TaNb2CrN4 [R3m]; PET-OMat-S (machine-learned potential); shear modulus (Hill average) 92.24 GPa; Young's modulus (Hill average) 248.1 GPa; elastic constant C11 403.0 GPa; elastic constant C12 237.3 GPa; elastic constant C13 193.4 GPa; elastic constant C33 355.2 GPa
BaPbAs [P21/m]; PET-MAD-S 1.6 (machine-learned potential); shear modulus (Hill average) 15.85 GPa; Young's modulus (Hill average) 40.77 GPa; Poisson's ratio (Hill average) 0.286; longitudinal speed of sound in a polycrystal 2.803 km/s; transverse speed of sound in a polycrystal 1.534 km/s; elastic Debye temperature 156.5 K
Co11Si5 [Pm-3m]; MACE-MPA-0 (machine-learned potential); shear modulus (Hill average) 61.15 GPa; Young's modulus (Hill average) 169.4 GPa; elastic constant C11 263.8 GPa; elastic constant C12 236.8 GPa; elastic constant C44 145.4 GPa; Poisson's ratio (Hill average) 0.385
TaRhNi2 [P4/mmm]; PET-OMat-S (machine-learned potential); shear modulus (Hill average) 99.55 GPa; Young's modulus (Hill average) 260.1 GPa; elastic constant C11 333.5 GPa; elastic constant C12 196.0 GPa; elastic constant C13 167.8 GPa; elastic constant C33 295.8 GPa
GaVO4 [Cmcm]; PET-OMAD-S (machine-learned potential); shear modulus (Hill average) 57.62 GPa; Young's modulus (Hill average) 144.7 GPa; highest zone-centre vibration of the computed cell 941.8 cm⁻¹; Poisson's ratio (Hill average) 0.256; longitudinal speed of sound in a polycrystal 6.288 km/s; transverse speed of sound in a polycrystal 3.600 km/s
BaMoSe3 [Pm-3m]; GGA-PBEsol (remark: doubtful); shear modulus (Hill average) 27.43 GPa; Young's modulus (Hill average) 74.18 GPa; elastic constant C11 116.6 GPa; elastic constant C12 67.26 GPa; Poisson's ratio (Hill average) 0.352; longitudinal speed of sound in a polycrystal 4.386 km/s
CdLaCuAsP [Cm]; PET-OMAD-S (machine-learned potential); shear modulus (Hill average) 14.19 GPa; Young's modulus (Hill average) 39.59 GPa; Poisson's ratio (Hill average) 0.395; longitudinal speed of sound in a polycrystal 3.542 km/s; transverse speed of sound in a polycrystal 1.476 km/s; elastic Debye temperature 178.9 K
Na3AuTe2 [I4132]; SevenNet-0 (machine-learned potential); shear modulus (Hill average) 5.19 GPa; Young's modulus (Hill average) 13.69 GPa; elastic constant C11 18.93 GPa; elastic constant C12 9.46 GPa; elastic constant C44 5.51 GPa; Poisson's ratio (Hill average) 0.319
Cu7Co [Fm-3m]; MACE-MPA-0 (machine-learned potential) (remark: not the ground state); shear modulus (Hill average) 51.84 GPa; Young's modulus (Hill average) 137.7 GPa; elastic constant C11 166.2 GPa; elastic constant C12 117.6 GPa; elastic constant C44 85.61 GPa; Poisson's ratio (Hill average) 0.328
Sr2CoZnO2Se2 [P3m1]; GGA-PBEsol (remark: not the ground state); shear modulus (Hill average) 29.37 GPa; Young's modulus (Hill average) 76.00 GPa; elastic constant C11 104.8 GPa; elastic constant C12 47.68 GPa; elastic constant C13 41.19 GPa; elastic constant C33 86.44 GPa
Nb2Rh2In [I4/mmm]; MACE-MPA-0 (machine-learned potential); shear modulus (Hill average) 33.19 GPa; Young's modulus (Hill average) 91.08 GPa; elastic constant C11 183.5 GPa; elastic constant C12 156.8 GPa; elastic constant C13 113.0 GPa; elastic constant C33 102.4 GPa
KLiZnS2 [I-4m2], on the lattice of RbLiZnS2; PET-MAD-S 1.6 (machine-learned potential); shear modulus (Hill average) 12.63 GPa; Young's modulus (Hill average) 32.42 GPa; elastic constant C11 76.20 GPa; elastic constant C12 0.11 GPa; elastic constant C13 7.61 GPa; elastic constant C33 45.68 GPa